Computed values

## Ti$_{2}$Mo$_{2}$Ru (I4/mmm, #139)
GGA-PBEsol results
cell volume V (10 atoms): 148.3 Å³

## SrCuSi (P6$_{3}$/mmc, #194)
GGA-PBEsol results
cell volume V: 131.9 Å³
number of atoms in the cell: 6